DFT results

## trigonal V10Si6B (#162)
r2SCAN meta-GGA results
resistivity–mean free path product along the worst axis: 19.4 ×10⁻¹⁶ Ω m²

## monoclinic La3Fe2Sn4 (#12)
r2SCAN meta-GGA results
resistivity–mean free path product along the worst axis: 52.1 ×10⁻¹⁶ Ω m²

## tetragonal La2CrRh3As4 (#115)
r2SCAN meta-GGA results
resistivity–mean free path product along the worst axis: 56.2 ×10⁻¹⁶ Ω m²
transport spin polarisation: -15 %

## Ce4Mo4Al7C3 (P-1)
r2SCAN meta-GGA results
resistivity–mean free path product along the worst axis: 36.1 ×10⁻¹⁶ Ω m²
transport spin polarisation: -34 %

## W2Mn2Fe2GaAl (P-4m2)
r2SCAN meta-GGA results
resistivity–mean free path product along the worst axis: 70.4 ×10⁻¹⁶ Ω m²

## Ti5NbNi4 (P4/mmm)
r2SCAN meta-GGA results
resistivity–mean free path product along the worst axis: 25.5 ×10⁻¹⁶ Ω m²

## PdPtGa4 (P4/mmm)
r2SCAN meta-GGA results
resistivity–mean free path product along the worst axis: 9.01 ×10⁻¹⁶ Ω m²

## tetragonal Hf3In4 (#127)
r2SCAN meta-GGA results
resistivity–mean free path product along the worst axis: 30.0 ×10⁻¹⁶ Ω m²

## tetragonal Sc4AgZn3 (#123)
r2SCAN meta-GGA results
resistivity–mean free path product along the worst axis: 15.0 ×10⁻¹⁶ Ω m²

## Sc3FeGa3Sn2 (P-62m)
r2SCAN meta-GGA results
resistivity–mean free path product along the worst axis: 139 ×10⁻¹⁶ Ω m²

## rhombohedral CoNi (#166)
r2SCAN meta-GGA results
resistivity–mean free path product along the worst axis: 7.42 ×10⁻¹⁶ Ω m²
transport spin polarisation: 30 %

## SrMgPdSn2 (P4/nmm)
r2SCAN meta-GGA results
resistivity–mean free path product along the worst axis: 28.7 ×10⁻¹⁶ Ω m²

## monoclinic Ag8In2Ga3 (#10)
r2SCAN meta-GGA results
resistivity–mean free path product along the worst axis: 17.9 ×10⁻¹⁶ Ω m²

## tetragonal MgTaPd2 (#123)
r2SCAN meta-GGA results
resistivity–mean free path product along the worst axis: 12.2 ×10⁻¹⁶ Ω m²

## orthorhombic Sc6Ru5Pt (#65)
r2SCAN meta-GGA results
resistivity–mean free path product along the worst axis: 9.69 ×10⁻¹⁶ Ω m²

## monoclinic Ca8Rh2Ga (#8)
r2SCAN meta-GGA results
resistivity–mean free path product along the worst axis: 32.6 ×10⁻¹⁶ Ω m²

## YPdZn (Cmcm)
r2SCAN meta-GGA results
resistivity–mean free path product along the worst axis: 17.3 ×10⁻¹⁶ Ω m²

## SrCa3Rh (P-1)
r2SCAN meta-GGA results
resistivity–mean free path product along the worst axis: 36.0 ×10⁻¹⁶ Ω m²

## hexagonal CaAgSn (#187)
r2SCAN meta-GGA results
resistivity–mean free path product along the worst axis: 90.9 ×10⁻¹⁶ Ω m²

## monoclinic NaAuGeTe3 (#11)
r²SCAN+rVV10 results
resistivity–mean free path product along the worst axis: 456 ×10⁻¹⁶ Ω m²

## RuZn13 (C2/m)
r2SCAN meta-GGA results
resistivity–mean free path product along the worst axis: 19.9 ×10⁻¹⁶ Ω m²

## tetragonal DyPt2Ge2 (#129)
r2SCAN meta-GGA results
resistivity–mean free path product along the worst axis: 24.3 ×10⁻¹⁶ Ω m²

## La3CSe2 (Fddd)
r²SCAN+rVV10 results
resistivity–mean free path product along the worst axis: 41.7 ×10⁻¹⁶ Ω m²

## monoclinic Sc6Sb3TeSe2 (#12)
r2SCAN meta-GGA results
resistivity–mean free path product along the worst axis: 19.5 ×10⁻¹⁶ Ω m²